Computed values

At the DD-RSH-CAM level, Te vacancy in AgInGeTe4 in I-4 shows a transition level above valence band (+2/0) of 0.19 eV, a transition level below conduction band (+2/0) of 1.22 eV, a transition level above valence band (0/-1) of 0.92 eV, a transition level below conduction band (0/-1) of 0.48 eV, a transition level above valence band (-1/-2) of 1.02 eV and a transition level below conduction band (-1/-2) of 0.38 eV.